First-principles data

zinc-blende BiIn / optB88-vdW / unit cell volume (Z = 4) 326.8 Å³
Cl6CrCs2In (space group Fm-3m, No. 225) / DFT (r2SCAN) (remark: not the ground state) / cell volume V (40 atoms) 1212 Å³
BiPdTb (space group F-43m, No. 216) / DFT (PBE) / cell volume (Z = 4) 306.2 Å³ / volume per atom 25.52 Å³
AlAuO2 (space group R-3m, No. 166) / PBE+D3 / unit cell volume (hexagonal axes, Z = 3) 132.8 Å³
AlCY (space group Cmcm, No. 63) / vdW-DF3-opt2 / unit cell volume (12 atoms) 211.8 Å³
BeF5Fe (space group Cmc2_1, No. 36) / r²SCAN+U / volume of the conventional unit cell (Z = 4) 390.9 Å³
Re2TiV (space group Fm-3m, No. 225) / DFT (r2SCAN) / unit-cell volume (16 atoms) 229.1 Å³
CS4Sn (space group C2/m, No. 12) / MACE-MPA-0 (machine-learned potential) / volume of the unit cell (Z = 4) 626.0 Å³ / volume per atom 26.08 Å³
pyrite IrO2 / DFT (PBEsol) / volume of the conventional unit cell 115.0 Å³ / number of formula units Z 4
Hf2S5Se3WZr (space group Pm, No. 6) / PBE+D3(BJ) / volume of the conventional unit cell 255.5 Å³ / number of formula units Z 1
Mn2Hg15O3 (space group C2/m) / DFT (r2SCAN) / unit cell volume 878.0 Å³ / number of formula units Z 2
LaSb2 (space group P4/nmm, No. 129) / PET-MAD-S 1.6 (machine-learned potential) / volume of the unit cell (Z = 2) 183.8 Å³